Simulation summary

Calculations on the (0001) facet of rhombohedral Y₆PoO₁₂ in R3̄, no. 148 with r2SCAN+rVV10 yield a γ_surf of 1.1 J/m2. With HSE12s+SOC, we obtain for the (010) facet of orthorhombic Al₅Ni₂La in Immm, no. 71 (d_slab = 17.5 Å) (remark: doubtful: it includes the strain energy of another functional's geometry) a γ_surf of 1.7 J/m2. With r2SCAN, we obtain for the (110) facet of cubic InIrLu₂ in Fm3̄m, no. 225 a γ_surf of 1.0 J/m2. Calculations on the (210) surface of TiCo4Be3 in P4/mmm (no spin) with r2SCAN yield a γ_surf of 3.1 J/m2.